the potassium palladium gold hydride K3Pd2AuH7 (Pmmm) (wavelength: 633, thickness: 10) was studied in r²SCAN+rVV10, where its yellowness b* equals 17, its chroma C* equals 20, its share of sunlight that a flat surface absorbs equals 44 %, its transmittance of daylight through a film 10 nm thick equals 72 %, its width of the hyperbolic range of photon energy equals 2.06 eV and its contrast of the reflectance between polarisations at 633 nm equals 55 points.

the Cs-Pt-Ag compound CsPt2Ag (R-3m) was studied in r²SCAN, where its density equals 8.97 g/cm³, its energy above competing phases equals 108 meV/atom, its cohesive energy equals 3.82 eV/atom and its states at Fermi level equals 0.34 per eV per atom.